With DFT-HSE06, we obtain for Cr4SeS5 in C2 a calculated energy band gap of 0.82 eV.
Calculations on Cu2Au12Zn5 in C2/m with DFT-r2SCAN yield an electric field gradient Vzz at Cu of 1.53 ×10²¹ V/m², an EFG asymmetry parameter η at the Cu site of 0.26, an absolute value of the nuclear quadrupole coupling constant of copper of 8.15 MHz and a max. NQR freq. (Cu) of 4.12 MHz.
With rev-vdW-DF2, we obtain for delta-GaSe in P63mc, no. 186 (applied [11-20]–[0001] shear of +3.6%) a conduction-band effective mass of 0.10 m0. Measurements on unstrained GaSe (phase not stated) find an electron mass of 0.5 m_e (in the basal plane, indirect-gap conduction band minimum).
With DFT-r2SCAN, we obtain for AgTa(PO4)2 in C2/m, no. 12 a mean atomic volume of 15.2 Å3/atom.
With DFT-HSE06, we obtain for Ni14GeSi in P4/mmm a calculated energy band gap of 0.00 eV.
With PET-OMat-S (machine-learned potential), we obtain for TaRu5 in Cmmm, no. 65 an enthalpy of formation of -0.07 eV per atom.
With r2SCAN+U, we obtain for CdFeSn(PO4)3 in R3c, no. 161 an absolute value of the spin moment μS at the Fe site (SOC included) of 4.04 μB.
Calculations on Li4FeNbPo2O12 in P1, no. 1 with DFT-r2SCAN yield an iron 3d occupation number per atom of 5.7, a centroid of the occupied Fe 3d PDOS (E_VBM = 0) of -4.06 eV, a niobium 4d occupation number per atom of 2.5, a centroid of the occupied Nb 4d PDOS (E_VBM = 0) of -4.21 eV, a polonium 6p occupation number per atom of 1.3 and a centroid of the occupied Po 6p PDOS (E_VBM = 0) of -5.41 eV.
With DFT-r2SCAN, we obtain for the (Al_Pd + Pd_Al) defect complex in Pd8Al21 in I41/a, no. 88 (charge: 0) a defect formation energy E_form of a closely spaced antisite pair of 0.87 eV.
Calculations on CaAu6In5 in C2/m, no. 12 with DFT-r2SCAN yield a Fermi-level DOS including spin-orbit effects of 0.39 per eV per atom.
Calculations on HfSi3C4 in P-4m2, no. 115 with DFT-r2SCAN yield a conduction-band effective mass of 0.37 m0.
Calculations on Y3Mg3Cu2Au in P-62m, no. 189 with DFT-r2SCAN yield a calculated energy band gap of 0.00 eV.
Calculations on Sc3PtNi2 in P4/mmm, no. 123 with OFR2 yield a DOS within ~0.2 eV of EF of 0.602 states/eV per atom.
With DFT-r2SCAN, we obtain for Pd4AuSb in C2/m, no. 12 a Fermi-level DOS including spin-orbit effects of 0.46 per eV per atom.
Calculations on Cu3TiO4 in C2/m with r2SCAN+U yield an energy above hull (E_hull) of 20 meV/atom and a crystal density of 5.29 g/cm³.
With r2SCAN+rVV10, we obtain for the (010) surface of Cs6NaPb5Br18 in P-1 a work function φ of 6.07 eV.